crystal & symmetry & system & functional & film's refractive index n at 248 nm & film's extinction coefficient k at 248 nm \\
\hline
La$_{2}$NiSe$_{2}$S$_{2}$ & I4/mmm & gap: HSE06, wavelength: 248, period: 100, width: 30, height: 150 & PBEsol, with independent particles & 2.56 & 2.30 \\
Mn$_{5}$Ti$_{3}$Ge$_{2}$O$_{20}$ & P2/m & gap: HSE06, wavelength: 248, period: 100, width: 30, height: 150 & r²SCAN+U with the gap of HSE06, with independent particles & 2.84 & 1.66 \\